Simulation summary

orthorhombic sulfurous anhydride (Aea2) was studied in r2SCAN+rVV10, where its absolute value of eQV_zz/h at the oxygen nucleus equals 6.81 MHz and its max. NQR freq. (O) equals 2.04 MHz.
orthorhombic Rh-Pd-Zn-In compound RhPdZnIn (Pmmm) was studied in DFT (r2SCAN), where its absolute value of eQV_zz/h at the indium nucleus equals 108 MHz and its max. NQR freq. (In) equals 18.1 MHz.